hybrid DFT (HSE06) gives Li3Dy2ErS6 (C2/m, No. 12) (remark: 4f levels left out) a calculated electronic band gap of 2.9 eV.
hybrid DFT (HSE06) gives MgZnSbN3 (Cm) (2 + 2 superlattice) a calculated electronic band gap of 2.1 eV.
HISS+SOC gives CdSiP2 chalcopyrite(110) (14.0 Å thick film) a calculated electronic band gap of 2.1 eV. Experimentally, bulk CdSiP2 (I-42d) has a band gap of 2.2 eV.
DFT (r2SCAN) gives Fe3Co4Ga (P4/mmm) a calculated electronic band gap of 0.0 eV.
HSE06+D3 predicts that ordered In0.5Ga0.5Se0.5Te0.5 (P3m1, No. 156) (-1.5% (0001) biaxial strain, out-of-plane dimension fixed) has a calculated electronic band gap of 1.0 eV.
hybrid DFT (HSE06) predicts that Zr2NbIr2 (Immm, No. 71) has a calculated electronic band gap of 0.0 eV.
hybrid DFT (HSE06) predicts that Ca2CeZrAs4 (P2/m, No. 10) has a calculated electronic band gap of 0.3 eV.
GW (G₀W₀@r²SCAN) gives Pb3O4 (P42/mbc) a calculated electronic band gap of 2.5 eV. When it is measured, the band gap is 2.14 eV (red lead).
hybrid DFT (HSE06) predicts that BiCdCl (Cm, No. 8) has a calculated electronic band gap of 0.9 eV.
hybrid DFT (HSE06) predicts that ordered HgSe0.75Te0.25 (R3m, No. 160) has a calculated electronic band gap of 0.0 eV.
hybrid DFT (HSE06) predicts that BaVF6 (C2/m, No. 12) has a calculated electronic band gap of 3.2 eV.
DD-RSH-CAM with spin-orbit coupling predicts that ZnSnF4 (C2/c, No. 15) has a calculated electronic band gap of 5.5 eV.
evGW@r²SCAN predicts that CsInS2 (C2/c, No. 15) has a calculated electronic band gap of 4.7 eV.
hybrid DFT (HSE06) gives Na2AsS3 (C2/m, No. 12) a calculated electronic band gap of 3.1 eV.
hybrid DFT (HSE06) predicts that Rb3LaCe2Se6 (C2/m, No. 12) has a calculated electronic band gap of 3.0 eV.
r²SCANh gives TlGaO2 (Ima2, No. 46) a calculated electronic band gap of 3.4 eV.